Ag2EuBaTe2F2 in P4mm / r²SCAN shifted to the HSE06 gap / refractive index perpendicular to the c axis at 589 nm: 2.51 / refractive index along the c axis at 589 nm: 2.48